r2SCAN+U+rVV10 run on cesium manganese triiodide (CsMnI3) (P63/mmc, No. 194) finished: stabilisation of the most favourable collinear or non-collinear magnetic structure with respect to FM = 23 meV per magnetic atom
PBEsol run on Li3Al2 (R-3m), on the lattice of Li3In2 finished: ⟨dNN⟩ = 2.832 angstrom, average Al-site bond length (14 nearest neighbors) = 3.065 angstrom